Calculations on the FeRu$_{3}$(10$\bar{1}$2) surface [P$\bar{6}$m2] with r2SCAN yield a surface energy σ of 2.89 J m⁻². Calculations on RbGeB$_{3}$O$_{7}$ [Pna2$_{1}$] with r2SCAN yield a mean Bader atomic volume of rubidium of 27.4 Å^3, a mean Bader atomic volume of germanium of 7.5 Å^3, a mean Bader atomic volume of boron of 1.4 Å^3 and a mean Bader atomic volume of oxygen of 16.3 Å^3. With r2SCAN+rVV10, we obtain for LaAuBi$_{2}$ [I4/mmm] a Re ε$_{r}$ at 633 nm wavelength of 1.1 and an Im(ε) at 633 nm of 29. Calculations on ThAuSi [P-6m2] with r2SCAN yield a ΔE$_{f}$ of -0.85 eV atom⁻¹. With r2SCAN+rVV10 with HSE06 band edges, we obtain for Pm-3m LaPb3(100) on R-3c Fe2O3(10-11) (remark: this method failed a lab check: a barrier's change between two metals on one substrate) a Schottky barrier Φ$_{n}$ of 1.18 eV and a Schottky barrier Φ$_{p}$ of 2.26 eV. Calculations on CaGa$_{2}$VO$_{6}$ [C2/c] with r2SCAN+U yield a mean combined spin moment of each V atom and the polarization it induces of 1 μB. Calculations on UPuNiPt [F$\bar{4}$3m] with r2SCAN yield a theoretical VBM–CBM gap of 0.00 eV. With r2SCAN, we obtain for BaMg$_{2}$Si$_{2}$O$_{7}$ [C2/c] (+4.5% biaxial strain in the (001) plane, other dimensions held) a frequency of the lowest Γ-point optical mode (negative values denote imaginary frequencies) of 28.42 cm^-1. Calculations on CuAlTe2 [Pm] (at 1 GPa) with r2SCAN+D3(BJ)-ATM+SOC yield an average volume per atom of 25.4 A^3/atom. Calculations on YMg$_{2}$Pt$_{4}$Al [R$\bar{3}$m] with r2SCAN yield a Re ε$_{r}$ at 633 nm wavelength of -14 and an Im(ε) at 633 nm of 15. Calculations on Ca$_{5}$Co$_{2}$Nb$_{4}$O$_{18}$ [Pc] with r2SCAN+U yield an occupation n_3d per Co atom of 7.1, an occupied Co 3d band centre relative to the VBM of -2.03 eV, an occupation n_4d per Nb atom of 2.6, an occupied Nb 4d band centre relative to the VBM of -3.82 eV, an occupation n_2p per O atom of 5.0 and an occupied O 2p band centre relative to the VBM of -2.36 eV. With r2SCAN, we obtain for Hf2N [I41/amd] a K$_{0}$ of 191 GPa. With r2SCAN with spin–orbit coupling, we obtain for valence-band holes in CaVF$_{7}$ [P2$_{1}$/m] (remark: The holes are so heavy that they may hop rather than move in bands, which the calculation assumes) a Seebeck coefficient at 600 K and a carrier concentration of 1e+18 cm⁻³ of 844 uV/K, a Seebeck coefficient at 600 K and a carrier concentration of 1e+19 cm⁻³ of 646 uV/K, a Seebeck coefficient at 600 K and a carrier concentration of 1e+20 cm⁻³ of 447 uV/K and a Seebeck coefficient at 600 K and a carrier concentration of 1e+21 cm⁻³ of 250 uV/K. Calculations on Cs$_{2}$Cu$_{2}$P$_{6}$O$_{18}$·8H$_{2}$O [P$\bar{1}$] with r2SCAN+U yield a mean Bader atomic volume of cesium of 37.6 Å^3, a mean Bader atomic volume of copper of 9.5 Å^3, a mean Bader atomic volume of hydrogen of 1.7 Å^3, a mean Bader atomic volume of phosphorus of 2.9 Å^3 and a mean Bader atomic volume of oxygen of 17.0 Å^3. With r2SCAN, we obtain for YCrO$_{4}$F [C2/m] a vibrational contribution to the free energy at 50 K of 70 meV per atom, a vibrational contribution to the free energy at 100 K of 68 meV per atom, a vibrational contribution to the free energy at 200 K of 57 meV per atom, a vibrational contribution to the free energy at 298 K of 39 meV per atom, a vibrational contribution to the free energy at 600 K of -54 meV per atom and a vibrational contribution to the free energy at 1000 K of -231 meV per atom. Calculations on Si$_{0.74}$Y$_{0.26}$O$_{0.609}$N$_{0.841}$ glass with r2SCAN+rVV10 (remark: a learned potential made the glass) yield a constant-volume specific heat (harmonic approximation, 500 K) of 0.753 J g⁻¹ K⁻¹ and a constant-volume specific heat (harmonic approximation, 600 K) of 0.799 J g⁻¹ K⁻¹. Calculations on SrCa$_{3}$Ni [Pm$\bar{3}$m] with r2SCAN yield a Ca–Ni nearest-neighbor distance of 2.83 Å and a Sr–Ca nearest-neighbor distance of 4.00 Å. Calculations on Mn3FeCo4 [P4/mmm] with PBEsol yield a current-weighted MFP at room temperature of 19 nm and a transport spin polarization P (majority minus minority) of 17 %. Calculations on Se substituting for P (site 1 of 2) in SrP [P-62m] (1 in 18) with HSE06 yield a substitutional energy of -0.24 eV. With r2SCAN+rVV10 shifted to the HSE06 gap, we obtain for monoclinic Ga2TeSeS [Cc] a theoretical absorption onset energy minus bandgap of 0.14 eV, a threshold energy for direct absorption of 10 per micrometer of 2.50 eV, a direct absorption coefficient at 589 nm of 6.4 per μm and an ideal solar cell efficiency for a 0.5 μm thick absorber with direct absorption only of 27.0 %. With r2SCAN with spin–orbit coupling, we obtain for BeZnSn$_{2}$As$_{4}$ [I$\bar{4}$2m] (remark: The undoped crystal's own electrons and holes change the coefficient by 10 μV/K or more up to 10¹⁸ per cm³ at 600 K and up to 10¹⁹ at 900 K, and the second set's often at heavier doping and lower temperature too. Those values, of which some even have their sign reversed, hang on the gap, and on giving electrons and holes the same relaxation time. r2SCAN usually makes a gap too narrow. HSE06 gives these bands a gap of 0.73 eV) a S$_{undoped}$(300 K) of -246 uV/K, a S$_{undoped}$(600 K) of -203 uV/K and a S$_{undoped}$(900 K) of -158 uV/K. With HSE06, we obtain for the Ca$_{2}$MgSi$_{2}$O$_{7}$(100) surface [P$\bar{4}$2$_{1}$m] (top layer O, then Ca, from the bulk band edges) a surface EA of 2.20 eV. With r2SCAN+rVV10, we obtain for U$_{2}$NaCs$_{3}$S$_{6}$ [C2/m] a Na-site V$_{zz}$ of 0.42 ×10²¹ V/m², an electric field gradient asymmetry η at the sodium nucleus of 0.39, a magnitude of the Na quadrupole coupling constant of 1.05 MHz and a highest-frequency Na NQR line of 0.539 MHz. Calculations on ordered Ba$_{0.2}$Ca$_{0.8}$Te [C2/m] (at 600 K) with r2SCAN+rVV10 yield a frequency at 50% cumulative lattice thermal conductivity for 100 nm grains of 49 cm^-1 and a frequency at 90% cumulative lattice thermal conductivity for 100 nm grains of 89 cm^-1.